1. Zn2BiS in R-3m: MVS DOS near EF (about ±0.2 eV) 0.221 states/eV per atom, mean Fermi velocity ⟨vF⟩ 9.847 10⁵ m/s
2. AlBaMgSn2 in I-4m2, #119, shear strain of +0.75% between the [001] and [100] directions: LDA (VWN) DOS near EF (about ±0.2 eV) 0.411 states/eV per atom
3. Al3Au2Zn in P4/mmm, #123: LDA (VWN) DOS near EF (about ±0.2 eV) 0.279 states/eV per atom
4. CuGeLa in P63/mmc, #194: PBEsol DOS near EF (about ±0.2 eV) 0.343 states/eV per atom
5. Nb2TiSiC4 in P3m1, +1.5% shear strain between [1-100] and [0001]: OFR2 DOS near EF (about ±0.2 eV) 0.473 states/eV per atom, strain-induced change in total energy 0.481 meV atom⁻¹, σ_shear 0.835 GPa
6. CNVZr in R3m, #160, -0.5% strain applied along the [0001] axis: r²SCAN DOS near EF (about ±0.2 eV) 0.442 states/eV per atom, mean Fermi velocity ⟨vF⟩ 4.073 10⁵ m/s, strain-induced change in total energy 0.380 meV atom⁻¹, stress along the uniaxial loading direction (positive for tension) -2.112 GPa
7. NNi4 in Pm-3m, #221, under biaxial strain of -1.2% in the (001) plane: MS-B86bl (remark: doubtful: the cells may be in different spin or electronic states, so their differences needn't come from the stated change) DOS near EF (about ±0.2 eV) 1.205 states/eV per atom, degree of spin polarisation around EF -26.61 %, largest local spin magnetic moment μ_spin 0.780 μ_B
8. PoSe3 in Im-3m, (001) surface, 17.6 Å film: PBEsol DOS near EF (about ±0.2 eV) 0.622 states/eV per atom
9. PtS2Se2Ti in P-3m1, #164: LDA (VWN) DOS near EF (about ±0.2 eV) 0.349 states/eV per atom
10. Ag2Ti in I4/mmm, #139: r²SCAN DOS near EF (about ±0.2 eV) 0.461 states/eV per atom, mean Fermi velocity ⟨vF⟩ 3.792 10⁵ m/s, degree of spin polarisation around EF 34.88 %, largest local spin magnetic moment μ_spin 0.630 μ_B, relative total energy (P4/nmm phase taken as zero) 87.32 meV atom⁻¹
11. Co3Mn4Rh(100) slab in I4/mmm, #139, d_slab = 4.0 Å: PBEsol DOS near EF (about ±0.2 eV) 1.492 states/eV per atom, degree of spin polarisation around EF 48.92 %, largest local spin magnetic moment μ_spin 3.117 μ_B
12. W in Pm-3n, +1% uniaxial strain along [110]: BEEF-vdW DOS near EF (about ±0.2 eV) 0.317 states/eV per atom, strain-induced change in total energy 1.547 meV atom⁻¹, stress along the uniaxial loading direction (positive for tension) 3.046 GPa
13. PdPt3Se4 in C2/m: PBEsol DOS near EF (about ±0.2 eV) 0.505 states/eV per atom
14. InSbSn in P63mc, #186, +2.4% strain applied along the [0001] axis: r²SCAN+D3(BJ) DOS near EF (about ±0.2 eV) 0.406 states/eV per atom, strain-induced change in total energy 2.196 meV atom⁻¹, stress along the uniaxial loading direction (positive for tension) 1.035 GPa
15. Se6WZr3 in R-3, #148: LDA DOS near EF (about ±0.2 eV) 0.613 states/eV per atom
16. Mn6O in P-31m, #162, uniaxial strain ∥ [11-20]: -2.25%, transverse dimensions constant: PBEsol DOS near EF (about ±0.2 eV) 1.135 states/eV per atom, strain-induced change in total energy 7.228 meV atom⁻¹, stress along the uniaxial loading direction (positive for tension) -10.51 GPa
17. Ca2GeSiZn2(11-20) slab in P-6m2, #187, d_slab = 6.3 Å: LDA DOS near EF (about ±0.2 eV) 0.539 states/eV per atom
18. CoCuTi2 in P4/mmm, #123: v2-sregTM DOS near EF (about ±0.2 eV) 0.967 states/eV per atom, mean Fermi velocity ⟨vF⟩ 2.603 10⁵ m/s, degree of spin polarisation around EF 16.71 %, largest local spin magnetic moment μ_spin 1.220 μ_B
19. Sc3Ru2Cu in Cmmm: WC DOS near EF (about ±0.2 eV) 0.448 states/eV per atom
20. AlAsBiP in R3m, #160: AM05 DOS near EF (about ±0.2 eV) 0.313 states/eV per atom
21. AlSi2Zr2, film with its surfaces parallel to the (100) planes, film thickness ~8 Å, plane indexed on the ordered lattice, In replacing the outermost Al atoms: N12-SX DOS near EF (about ±0.2 eV) 0.413 states/eV per atom
22. infinite-layer CaCoO2 in P4/mmm, #123, under 4 GPa: AM05 (remark: doubtful) DOS near EF (about ±0.2 eV) 0.777 states/eV per atom, mean Fermi velocity ⟨vF⟩ 2.768 10⁵ m/s
23. Ge2Rh in Fm-3m, #225: rMS-RPBEl DOS near EF (about ±0.2 eV) 0.401 states/eV per atom, mean Fermi velocity ⟨vF⟩ 7.528 10⁵ m/s
24. OTi2 in Pnnm, #58: optB86b-vdW DOS near EF (about ±0.2 eV) 0.401 states/eV per atom
25. CN in P-6m2: LDA DOS near EF (about ±0.2 eV) 0.166 states/eV per atom, mean Fermi velocity ⟨vF⟩ 12.37 10⁵ m/s
26. IrRh6Zn in P4/mmm: r²SCAN+SOC (remark: doubtful: the average over energy may be far from the value at the Fermi level itself, and can even change the other way) DOS near EF (about ±0.2 eV) 0.927 states/eV per atom
27. Mg2Sc6C in Fm-3m: HSE06 DOS near EF (about ±0.2 eV) 0.541 states/eV per atom, VRH shear modulus G 41.79 GPa, Young's modulus (Voigt–Reuss–Hill average) 102.8 GPa, C11 91.56 GPa, C12 49.37 GPa, C44 65.85 GPa
28. AgBaCuSi in R3m, #160: HISS+SOC DOS near EF (about ±0.2 eV) 0.277 states/eV per atom, mean Fermi velocity ⟨vF⟩ 7.392 10⁵ m/s
29. Ta3Zn2Zr in Fmm2, #42: r²SCAN DOS near EF (about ±0.2 eV) 0.770 states/eV per atom
30. GaHf2N in R3m, #160, under 5 GPa: HSE06 DOS near EF (about ±0.2 eV) 0.287 states/eV per atom, mean Fermi velocity ⟨vF⟩ 6.054 10⁵ m/s
31. Pt2Si in I4/mmm, -2% uniaxial strain along [110]: LDA DOS near EF (about ±0.2 eV) 0.240 states/eV per atom, mean Fermi velocity ⟨vF⟩ 11.05 10⁵ m/s
32. Co4Ni3(0001) slab in P63/m, #176, d_slab = 4.0 Å: HSEsol DOS near EF (about ±0.2 eV) 0.154 states/eV per atom, degree of spin polarisation around EF 74.18 %, largest local spin magnetic moment μ_spin 2.231 μ_B